{"compound": "Fm-3m YSe(100) on P63mc InN(10-10)", "method": "r²SCAN+rVV10", "remark": "this method failed a lab check: work of separation", "work of separation [J/m²]": 1.79}
{"compound": "BaTi₈O₁₆", "space_group": "C2/c", "method": "r²SCAN+U", "energy above hull [meV/atom]": 3, "density [g/cm³]": 4.20}
{"compound": "C₄H₄O₅N", "space_group": "P1̄", "method": "r²SCAN+rVV10", "energy of formation [eV per atom]": -0.78}
{"compound": "Im3̄m Li(100) on Cmcm VB(111)", "method": "r²SCAN+rVV10", "work of separation [J/m²]": 2.08, "shortest distance across [Å]": 2.13, "contact potential [eV]": -1.64}
{"compound": "Zr₂AgIn", "space_group": "I4/mmm", "method": "r2SCAN meta-GGA", "net moment [μB per atom]": 0.00}
{"compound": "Sr2Pd4Ga3Sn", "space_group": "P-4m2", "method": "r2SCAN meta-GGA", "width of hyperbolic range [eV]": 0.00, "mean interband ε2 from 800 to 2500 nm": 44}
{"compound": "Hf4PdZn", "space_group": "Cmmm", "method": "r2SCAN meta-GGA", "absorption of a small sphere in water (400 to 700 nm) [μm²/μm³]": 12, "absorption of a small sphere in water (700 to 1350 nm) [μm²/μm³]": 5.1}
{"compound": "RbTlO₂", "space_group": "R3̄m", "method": "r2SCAN meta-GGA", "field gradient Vzz (O) [×10²¹ V/m²]": -3.80, "field gradient's asymmetry (O)": 0.00, "quadrupole coupling size (O) [MHz]": 2.35, "highest NQR line (O) [MHz]": 0.706}
{"compound": "CsRbSr₂As₂", "space_group": "P4mm", "method": "vdW-DF3-opt1", "mean electron mass [electron masses]": 0.22}
{"compound": "TiMoP₂", "space_group": "P3̄m1", "method": "r2SCAN meta-GGA", "bulk modulus [GPa]": 178}
{"compound": "Y₂Hf₂N₃", "space_group": "C2/m", "method": "r2SCAN meta-GGA", "interband ε2 (3 eV)": 7.0, "interband ε2 (5 eV)": 5.2}
{"compound": "Mg₁₀Zn₃In₃", "space_group": "P6̄2m", "method": "r2SCAN meta-GGA", "permittivity at 633 nm (ε1)": -32, "permittivity at 633 nm (ε2)": 20}
{"compound": "SrAu2O4", "space_group": "I41/a", "system": "Au on Sr's site", "method": "r²SCAN with HSE06 band edges", "zero phonon line (hole capture at charge -1) [eV]": 2.00, "relaxation energy (hole capture at charge -1) [eV]": 0.24, "mean phonon energy (hole capture at charge -1) [meV]": 31, "emission peak if radiative (hole capture at charge -1) [eV]": 1.77}
{"compound": "ScInO(112̄0) surface", "space_group": "R3̄m", "system": "10.3 Å film", "method": "DFT (PBEsol)", "computed band gap [eV]": 0.00}
{"compound": "NbV₂Ru", "space_group": "Fm3̄m", "method": "r2SCAN meta-GGA", "interband ε2 (0.5 eV)": 75, "interband ε2 (0.75 eV)": 77, "interband ε2 (1 eV)": 84, "interband ε2 (1.25 eV)": 58, "interband ε2 (1.5 eV)": 38, "interband ε2 (2 eV)": 37}
{"compound": "CuVO₂", "space_group": "R3̄m", "method": "r²SCAN+rVV10", "shear modulus [GPa]": 58, "Young's modulus [GPa]": 157}
{"compound": "Fe₂Pt", "space_group": "Pnma", "method": "r2SCAN meta-GGA", "volume [Å³ per atom]": 13.4}
{"compound": "C₁₈H₁₇ClO₂S", "space_group": "P1̄", "method": "HSE06 hybrid DFT", "computed least direct gap [eV]": 4.08, "computed band gap with spin-orbit coupling [eV]": 4.06}
{"compound": "Tb₃Pd₇P₄(001) surface", "space_group": "C2/m", "system": "outermost layer Pd, subsurface Pd and Tb and, on the other side, outermost layer Pd, subsurface Tb", "method": "r2SCAN meta-GGA", "mean surface energy [J/m²]": 1.31, "mean tensile surface stress averaged over directions [N/m]": 0.1}
{"compound": "glassy Si–Al–O (22.7 at.% Si, 12.8 at.% Al and 64.5 at.% O)", "method": "r²SCAN+rVV10", "remark": "a learned potential made the glass", "Cahill-Pohl minimum thermal conductivity at 300 K [W/(m K)]": 1.1, "Cahill-Pohl minimum thermal conductivity at high temperature [W/(m K)]": 1.3, "longitudinal speed of sound [km/s]": 6.25, "transverse speed of sound [km/s]": 3.67}
{"compound": "Ba₇SnBi₂O₂", "space_group": "I4/mmm", "method": "r²SCAN+rVV10", "energy above hull [meV/atom]": 6, "cohesive energy [eV/atom]": 4.19, "density [g/cm³]": 6.07, "formation energy with spin-orbit coupling [eV/atom]": -1.693}
{"compound": "Ba₃MgTiWO₉", "space_group": "P6₃mc", "method": "r2SCAN meta-GGA", "remark": "signs depend on the cell's orientation", "piezoelectric stress coefficient (e15) [C/m²]": -0.03, "piezoelectric stress coefficient (e31) [C/m²]": -0.02, "piezoelectric stress coefficient (e33) [C/m²]": 0.30}
{"compound": "IrRhPt₁₀", "space_group": "I4/mmm", "system": "at 4.5 GPa", "method": "r2SCAN meta-GGA", "lowest optical phonon at the zone centre (negative if imaginary) [cm⁻¹]": 51.00}
{"compound": "HfPd2", "space_group": "Cmcm", "method": "r2SCAN meta-GGA", "mean Bader basin volume (Hf) [Å³]": 13.0, "mean Bader basin volume (Pd) [Å³]": 18.6}